When GdPd2Si3 (P6/mmm) is calculated with r²SCAN, the cell volume (6 atoms) is 98.28 Å³.
When Gd₄C₂I₅ (#12) is calculated with r2SCAN+rVV10, the volume of the conventional unit cell is 637.6 Å³ and the number of atoms in the cell is 22.
When Li₂HgTe₂ (#43) is calculated with r2SCAN+rVV10, the volume of the unit cell (40 atoms) is 1093 Å³ and the volume per atom is 27.33 Å³.
We ran r²SCAN on Hf₂VAl₃ (#166) and found that its unit cell volume (hexagonal axes) is 312.1 Å³ and its number of atoms in the cell is 18.
When HgZn₃Se₄ (#215) is calculated with PBEsol, the unit cell volume is 190.7 Å³ and the number of formula units Z is 1.
We ran SevenNet-l3i5 (machine-learned potential) on Mg₂Pd₂In₃ (#12) and found that its unit cell volume (Z = 2) is 291.6 Å³.
When AcTh₂PS₄ (#33) is calculated with r2SCAN+rVV10, the unit cell volume (32 atoms) is 779.8 Å³.
When RbTaOCl₄ (#13) is calculated with r2SCAN+rVV10, the volume of the unit cell is 339.6 Å³ and the number of formula units Z is 2.
We ran r²SCAN on Cu3N (P6322) and found that its cell volume V is 86.52 Å³ and its number of formula units Z is 2.
We ran vdW-DF-C09 on Ta₂Nb₃Hg (#65) and found that its conventional cell volume is 213.5 Å³ and its number of formula units Z is 2.
When HfNb₂Mo₃N₆ (#189) is calculated with PBEsol, the unit cell volume is 124.9 Å³ and the number of atoms in the cell is 12.
When GaNbO₄ (gallium niobate) (#216) is calculated with PBEsol, the unit cell volume is 599.2 Å³ and the number of formula units Z is 4.
We ran PBEsol on MgCdZn₂O₄ (#160) and found that its volume of the unit cell (hexagonal axes) is 306.7 Å³ and its number of formula units Z is 3.
We ran WC on VTa₃ (#123) and found that its volume of the unit cell (4 atoms) is 66.61 Å³.
We ran r²SCAN on SrCoMnN₂ (#63) and found that its cell volume V is 277.0 Å³ and its number of atoms in the cell is 20.
When Cu₆Zn₂Ge (#2) is calculated with r²SCAN, the cell volume (Z = 1) is 110.9 Å³ and the volume per atom is 12.32 Å³.